Mg2ScSn (space group P4/mmm) / LAK / unit cell volume: 88.58 Å³ / number of atoms in the cell: 4
CaPd7 (space group Fm-3m) / DFT-r2SCAN / volume of the unit cell: 505.0 Å³ / number of formula units Z: 4
CoNiW2P4 (space group P-3m1) / DFT-r2SCAN / unit-cell volume: 105.8 Å³ / number of atoms in the cell: 8
CsRb2Ag3AsP (space group R3m) / PET-OMat-S (machine-learned potential) / unit cell volume (hexagonal axes): 765.0 Å³ / number of atoms in the cell: 24
LiRh (space group P-6m2) / DFT (LDA) / unit cell volume: 25.22 Å³ / number of atoms in the cell: 2 / volume per atom: 12.61 Å³
Ca7O32PbSr24 (space group R3m) / PBE0 / unit cell volume (hexagonal axes): 3162 Å³ / number of atoms in the cell: 192 / volume per atom: 16.47 Å³
BiGaMg14 (space group P-6m2) / DFT-r2SCAN / cell volume (Z = 1): 358.7 Å³ / volume per atom: 22.42 Å³
Ag2AlLaMg (space group I-4m2) / vdW-DF3-opt2 / volume of the conventional unit cell (Z = 2): 224.1 Å³
layered perovskite distrontium ruthenate / AM05 / unit-cell volume (14 atoms): 187.0 Å³
CF2Y2 (space group P-3m1) / DFT-HSE06 / cell volume (5 atoms): 73.51 Å³ / volume per atom: 14.70 Å³
CFe8Sn3Ti4 (space group Pm-3m) / PET-OMat-S (machine-learned potential) / unit-cell volume (Z = 1): 205.6 Å³ / volume per atom: 12.85 Å³
Br2ClInNa2 (space group P3m1) / DFT-PBE / conventional cell volume (6 atoms): 175.1 Å³
CuFeMn8Ti10 (space group I4/mmm) / MACE-MPA-0 (machine-learned potential) / volume of the conventional unit cell (40 atoms): 531.9 Å³
AlGaSb2 (space group R3m) / r2SCAN+rVV10 / volume of the conventional unit cell (hexagonal axes): 346.3 Å³ / number of formula units Z: 3
LuPtC2 (space group P4/nmm) / DFT-PBEsol / cell volume V (8 atoms): 101.1 Å³
As4CsSr4Y (space group P63/mmc) / DFT-r2SCAN / cell volume: 734.8 Å³ / number of formula units Z: 2
MnAg5 (space group Cmmm) / DFT-PBEsol / unit cell volume: 196.2 Å³ / number of formula units Z: 2
spodiosite-type Ca2ClCrO4 / r2SCAN+U / volume of the unit cell: 485.4 Å³ / number of formula units Z: 4
InRbS2 (space group I-4m2) / PET-OMAD-S (machine-learned potential) / volume of the conventional unit cell: 214.9 Å³ / number of formula units Z: 2
ReSe6TaW (space group P1) / HSE06+D3 / unit-cell volume (Z = 1): 172.5 Å³
PoSe4Te (space group P2/m) / r2SCAN+D3(BJ) / conventional cell volume: 342.5 Å³ / number of atoms in the cell: 12
γ-TiAl (space group P4/mmm) / DFT (LDA) / unit cell volume: 30.64 Å³ / number of formula units Z: 1
Cs2IKO (space group P4/mmm) / DFT-r2SCAN / cell volume: 187.8 Å³ / number of atoms in the cell: 5
Hf2ZrN4 (space group Pnma) / r2SCAN+rVV10 / unit cell volume (28 atoms): 322.0 Å³
Fr2KYBr6 (space group Fm-3m) / DFT-r2SCAN / cell volume (40 atoms): 1641 Å³
Ta3VSe10 (space group P-4) / DFT-PBEsol / unit cell volume: 354.1 Å³ / number of atoms in the cell: 14
ZrMnCoGe (space group F-43m) / DFT-r2SCAN / cell volume (16 atoms): 216.2 Å³
cadmium oxide (space group P42/mnm) / CHGNet 0.3.0 (machine-learned potential) / cell volume (Z = 4): 141.7 Å³
Na3PS2Se2 (space group P21212) / DFT-r2SCAN / unit cell volume (16 atoms): 367.2 Å³
BaC6 (space group P63/mmc) / DFT-r2SCAN / unit cell volume (14 atoms): 171.4 Å³
Hf9Co6Sb10 (space group P-4) / r2SCAN+rVV10 / conventional cell volume (Z = 1): 523.5 Å³
hcp tin (space group P63/mmc) / PET-OMat-S (machine-learned potential) / cell volume V (2 atoms): 55.68 Å³